Calculated properties

Compound & Space group & System & Functional & Theoretical band-gap energy [eV] \\
\hline
tetragonal TlCuS & P4/nmm & at the lattice parameters of TlCuSe & HSE06 & 1.11 \\